Calculations on Pt3AuBe2 [P4/mmm] with r²SCAN yield an unscreened Drude plasma frequency ħω_p of 6.47 eV, a smallest principal value of unscreened ħω_p of 5.52 eV, an energy of the lowest-lying plasmon of 23.31 eV, a localised surface plasmon Q factor (−ε1/ε2) for 633 nm light of 0.48, an opaque-surface solar absorptance α_sol of 35 % and a visible light transmission (VLT) through a 10 nm film of 25 %.
Calculations on monoclinic La₆As₃TeSe₂ [C2/m] with r2SCAN+rVV10 yield an unscreened Drude plasma frequency ħω_p of 3.75 eV, a smallest principal value of unscreened ħω_p of 3.60 eV, an energy of the lowest-lying plasmon of 1.43 eV, an extent of the optically clear region above the plasmon energy of 0.48 eV, an opaque-surface solar absorptance α_sol of 60 % and a visible light transmission (VLT) through a 10 nm film of 64 %.
With r²SCAN, we obtain for cubic NiPdCuSn [F4̄3m] an unscreened Drude plasma frequency ħω_p of 7.16 eV, an energy of the lowest-lying plasmon of 13.29 eV, a localised surface plasmon Q factor (−ε1/ε2) for 633 nm light of 0.31, an opaque-surface solar absorptance α_sol of 36 %, a visible light transmission (VLT) through a 10 nm film of 39 % and an average interband dielectric loss factor ε″ over the 800–2500 nm band of 5.9.
With r²SCAN, we obtain for HfZrCSb [P-6m2] an unscreened Drude plasma frequency ħω_p of 4.81 eV, a smallest principal value of unscreened ħω_p of 3.59 eV, an energy of the lowest-lying plasmon of 18.59 eV, a localised surface plasmon Q factor (−ε1/ε2) for 633 nm light of 0.25, an opaque-surface solar absorptance α_sol of 43 % and a visible light transmission (VLT) through a 10 nm film of 33 %.
With r²SCAN, we obtain for cubic ZrTaZn₄ [F4̄3m] an unscreened Drude plasma frequency ħω_p of 2.79 eV, an energy of the lowest-lying plasmon of 15.35 eV, a localised surface plasmon Q factor (−ε1/ε2) for 633 nm light of 0.08, an opaque-surface solar absorptance α_sol of 44 %, a visible light transmission (VLT) through a 10 nm film of 27 % and an average interband dielectric loss factor ε″ over the 800–2500 nm band of 41.
Calculations on tetragonal TaPd₉Sb₂ [P4/mmm] with r²SCAN yield an unscreened Drude plasma frequency ħω_p of 3.21 eV, a smallest principal value of unscreened ħω_p of 2.45 eV, a localised surface plasmon Q factor (−ε1/ε2) for 633 nm light of 0.06, an opaque-surface solar absorptance α_sol of 41 %, a visible light transmission (VLT) through a 10 nm film of 17 % and an energy width ΔE of the hyperbolic window of 0.00 eV.
With r²SCAN, we obtain for monoclinic La₅Ir₂Zn₅ [C2/m] an unscreened Drude plasma frequency ħω_p of 2.70 eV, a smallest principal value of unscreened ħω_p of 2.47 eV, an energy of the lowest-lying plasmon of 12.03 eV, a localised surface plasmon Q factor (−ε1/ε2) for 633 nm light of 0.38, an opaque-surface solar absorptance α_sol of 39 % and a visible light transmission (VLT) through a 10 nm film of 36 %.
Calculations on tetragonal SrNi₄Ge₆ [I4̄2m] with r²SCAN yield an unscreened Drude plasma frequency ħω_p of 3.58 eV, a smallest principal value of unscreened ħω_p of 3.35 eV, an energy of the lowest-lying plasmon of 16.32 eV, an opaque-surface solar absorptance α_sol of 41 %, a visible light transmission (VLT) through a 10 nm film of 18 % and an energy width ΔE of the hyperbolic window of 0.00 eV.
With r²SCAN, we obtain for Co2NbSn [Fm-3m] an unscreened Drude plasma frequency ħω_p of 3.31 eV, an energy of the lowest-lying plasmon of 18.28 eV, an opaque-surface solar absorptance α_sol of 50 %, a visible light transmission (VLT) through a 10 nm film of 10 % and an average interband dielectric loss factor ε″ over the 800–2500 nm band of 8.4.
Calculations on orthorhombic GdRuC₂ [Cmcm] with r²SCAN yield an unscreened Drude plasma frequency ħω_p of 4.01 eV, a smallest principal value of unscreened ħω_p of 1.71 eV, an energy of the lowest-lying plasmon of 14.66 eV, an opaque-surface solar absorptance α_sol of 50 %, a visible light transmission (VLT) through a 10 nm film of 27 % and an energy width ΔE of the hyperbolic window of 0.15 eV.
With r²SCAN, we obtain for Mg8Pt2In [C2/m] an unscreened Drude plasma frequency ħω_p of 5.09 eV, a smallest principal value of unscreened ħω_p of 4.47 eV, an energy of the lowest-lying plasmon of 10.36 eV, a localised surface plasmon Q factor (−ε1/ε2) for 633 nm light of 1.2, an opaque-surface solar absorptance α_sol of 22 % and a visible light transmission (VLT) through a 10 nm film of 23 %.
Calculations on orthorhombic Cu₆AuGe₂ [Immm] with r²SCAN yield an unscreened Drude plasma frequency ħω_p of 5.55 eV, a smallest principal value of unscreened ħω_p of 5.13 eV, an energy of the lowest-lying plasmon of 13.47 eV, a localised surface plasmon Q factor (−ε1/ε2) for 633 nm light of 0.50, an opaque-surface solar absorptance α_sol of 33 % and a visible light transmission (VLT) through a 10 nm film of 23 %.
Calculations on tetragonal HgInCl [I4/mmm] with r2SCAN+rVV10 yield an unscreened Drude plasma frequency ħω_p of 2.41 eV, a smallest principal value of unscreened ħω_p of 0.91 eV, an energy of the lowest-lying plasmon of 0.87 eV, an extent of the optically clear region above the plasmon energy of 0.66 eV, an opaque-surface solar absorptance α_sol of 63 % and a visible light transmission (VLT) through a 10 nm film of 34 %.
Calculations on CaPd6Sb4 [P-6m2] with r²SCAN yield an unscreened Drude plasma frequency ħω_p of 3.97 eV, a smallest principal value of unscreened ħω_p of 3.69 eV, an energy of the lowest-lying plasmon of 15.09 eV, a localised surface plasmon Q factor (−ε1/ε2) for 633 nm light of 0.44, an opaque-surface solar absorptance α_sol of 40 % and a visible light transmission (VLT) through a 10 nm film of 39 %.
With r²SCAN, we obtain for tetragonal Y₅Rh₂Ag [I4/mcm] an unscreened Drude plasma frequency ħω_p of 2.18 eV, a smallest principal value of unscreened ħω_p of 2.07 eV, an energy of the lowest-lying plasmon of 11.24 eV, a localised surface plasmon Q factor (−ε1/ε2) for 633 nm light of 0.24, an opaque-surface solar absorptance α_sol of 41 % and a visible light transmission (VLT) through a 10 nm film of 30 %.
With r²SCAN, we obtain for monoclinic Au₅Ge₂Sb₂ [C2/m] an unscreened Drude plasma frequency ħω_p of 4.60 eV, a smallest principal value of unscreened ħω_p of 3.42 eV, an energy of the lowest-lying plasmon of 12.55 eV, a localised surface plasmon Q factor (−ε1/ε2) for 633 nm light of 0.25, an opaque-surface solar absorptance α_sol of 35 % and a visible light transmission (VLT) through a 10 nm film of 21 %.